DFT results

r²SCAN+rVV10 predicts that HfWS₂Se₂ [R3m, #160] has a lowest optical phonon frequency at Γ (imaginary shown as negative) of 20.91 cm^-1.
SOGGA11 gives ScSbSe [I4/mmm, #139] (at the lattice parameters of ScAsSe) a lowest optical phonon frequency at Γ (imaginary shown as negative) of -62.12 cm^-1.
r²SCAN predicts that L12 PtFe₃ [Pm-3m, #221] (under biaxial strain of +2.4% in the (110) plane, other dimensions fixed) has a lowest optical phonon frequency at Γ (imaginary shown as negative) of 93.77 cm^-1.
GAM gives intermetallic CuSnBi [F-43m, #216] (at 3 GPa) a lowest optical phonon frequency at Γ (imaginary shown as negative) of 89.24 cm^-1.
PET-OMat-S (machine-learned potential) predicts that intermetallic ZrTaRu₂ [P4/mmm, #123] has a lowest optical phonon frequency at Γ (imaginary shown as negative) of 99.38 cm^-1.
GGA-PBEsol predicts that barium strontium tin nitride (BaSrSn₂N₄) [I-4, #82] (uniaxially strained by -0.5% along [110]) has a lowest optical phonon frequency at Γ (imaginary shown as negative) of 105.6 cm^-1.
PET-OMat-S (machine-learned potential) gives CaZn2P [Cm] a lowest optical phonon frequency at Γ (imaginary shown as negative) of 87.30 cm^-1.
PET-OMat-S (machine-learned potential) predicts that intermetallic Ti₄IrZn [P4/mmm, #123] has a lowest optical phonon frequency at Γ (imaginary shown as negative) of 104.1 cm^-1.
GGA-PBEsol gives intermetallic Hf₂CrMn₃ [R-3m, #166] (uniaxially strained by -1.5% along [1-100]) a lowest optical phonon frequency at Γ (imaginary shown as negative) of 143.0 cm^-1.
HSE12s gives cobalt aluminum silicide (Co₂AlSi₂) [P-3m1, #164] (under biaxial strain of +1.5% in the (10-10) plane, other dimensions fixed) a lowest optical phonon frequency at Γ (imaginary shown as negative) of 221.6 cm^-1.
EAM (force field) predicts that intermetallic Ti₅Cu₃Pt₂ [P3m1, #156] has a lowest optical phonon frequency at Γ (imaginary shown as negative) of 24.22 cm^-1.
GGA-PBEsol predicts that intermetallic TiIr₂Al [Fm-3m, #225] (at the lattice parameters of TiCo₂Al) has a lowest optical phonon frequency at Γ (imaginary shown as negative) of 151.6 cm^-1.
GGA-PBEsol gives InCdAsS [R3m, #160] a lowest optical phonon frequency at Γ (imaginary shown as negative) of 40.51 cm^-1.
PET-OMat-S (machine-learned potential) predicts that Al₂Ga₂N₃P [P3m1, #156] (under biaxial strain of +1.6% in the (0001) plane, other dimensions fixed) has a lowest optical phonon frequency at Γ (imaginary shown as negative) of 79.59 cm^-1.
GGA-PBEsol gives lead tin zinc sulfide (PbSn₂ZnS₄) [Cm, #8] (biaxial ε_∥ = -3%, (100) plane) a lowest optical phonon frequency at Γ (imaginary shown as negative) of 49.66 cm^-1.
MACE-MPA-0 (machine-learned potential) gives cubic FeCaO₃ a lowest optical phonon frequency at Γ (imaginary shown as negative) of -57.53 cm^-1.